HfZrNb₄ in No. 216 / PET-OMat-S (machine-learned potential) / cell volume 484.4 Å³ / number of formula units Z 4